Computed values

monoclinic ZrTa8Nb2 (C2/m, No. 12) | r2SCAN | cell volume 406.0 Å³ | number of formula units Z 2
monoclinic Hf4PtMg (C2/m, No. 12) | PBE | cell volume V (Z = 2) 248.2 Å³
trigonal Mo3MnAl2C2 (P3m1, No. 156) | PET-OMat-S (machine-learned potential) | volume of the conventional unit cell (Z = 1) 102.4 Å³
monoclinic Cu2HgSiTe3S (Cm, No. 8) | r2SCAN | unit cell volume 410.7 Å³ | number of formula units Z 2
fluorite-type SrF2 | r2SCAN | cell volume V (12 atoms) 194.2 Å³
hexagonal Ti2CoAl3 (P6_3/mmc, No. 194) | r2SCAN | unit cell volume 176.7 Å³ | number of atoms in the cell 12 | volume per atom 14.73 Å³
ScAu (Pm-3m) | r2SCAN | volume of the unit cell (2 atoms) 38.76 Å³
MnGe (Pm-3m) | LDA | unit cell volume 23.57 Å³ | number of formula units Z 1
Zr6Ga2P (P-62m) | PET-OMat-S (machine-learned potential) | conventional cell volume (Z = 1) 180.2 Å³
tetragonal VNi2Pd (I4/mmm, No. 139) | r2SCAN | unit cell volume 96.80 Å³ | number of formula units Z 2
L12 Ag3In | r2SCAN | volume of the unit cell (4 atoms) 73.48 Å³
monoclinic Al4SeS5 (Cm, No. 8) | HSE06+D3(BJ) | unit cell volume 384.2 Å³ | number of formula units Z 2
cubic BN (F-43m, No. 216) | LDA | cell volume V 45.84 Å³ | number of atoms in the cell 8
L21 NdCu2In | r2SCAN | cell volume 309.1 Å³ | number of formula units Z 4
ZrPd2 (I4/mmm) | MACE-MPA-0 (machine-learned potential) | unit cell volume 106.8 Å³ | number of atoms in the cell 6
BaSrGe4Sb4 (P2/m) | rVV10 | cell volume V 309.0 Å³ | number of atoms in the cell 10